Calculated properties

Hg2SbPO4I2 (space group Pm) / HSE06+D3 (remark: doubtful: the cell and its end members may not have kept one structure) / enthalpy of mixing ΔH_mix from the P21/m end members HgSbO2I and HgPO2I 23.69 meV atom⁻¹